Simulation summary

YRh4Sn6 (I-42m) / DFT-r2SCAN / absorption of a small sphere in water (400 to 700 nm): 10 μm²/μm³ / absorption of a small sphere in water (700 to 1350 nm): 5.4 μm²/μm³
CaLa2Cu (R-3m) / DFT-PBEsol / lowest optical phonon at the zone centre (negative if imaginary): 46.92 cm⁻¹